Computed values

Li3MgCd2Te3Br3 [Pmn2_1], Se_Br center by r2SCAN, against HSE06's band edges -> depth of the impurity acceptor level above the top of the valence band 0.53 eV, ionisation energy of the defect's deepest level with respect to the closer band edge 0.53 eV